Calculated properties

KNaS2 (P-62m), P on S's site; r²SCAN+rVV10, against HSE06's band edges; deepest defect level measured from the nearest band edge 0.67 eV; position of the defect's donor level below E_CBM 1.97 eV; EA − EV of the dopant 1.58 eV